- CaAlNbO5 in C2/c: r²SCAN V<sub>zz</sub>(Ca) 5.68 ×10²¹ V/m², Ca-site field-gradient asymmetry parameter 0.28, magnitude of C<sub>Q</sub>(Ca) 5.60 MHz, max. NQR freq. (Ca) 1.19 MHz, V<sub>zz</sub>(Al) 0.93 ×10²¹ V/m², Al-site field-gradient asymmetry parameter 0.64
- BaFeOsO<sub>6</sub> in P312, No. 149: r2SCAN+U hole effective mass m<sub>h</sub>* in the (001) plane 4.1 m0